Calculated properties

| compound | symmetry | functional | conventional cell volume (hexagonal axes, 54 atoms) [Å³] | volume per atom [Å³] |
|---|---|---|---|---|
| Cs₂Nb₃ReO₁₂ | R3m | r²SCAN | 862.4 | 15.97 |